According to DFT (r2SCAN), a (100)-oriented film of Ir2CoZn (thickness of about 9 Å, with substitution of the outermost Co by Ni) (remark: doubtful) has a net magnetization of 0.2 Bohr magnetons per atom.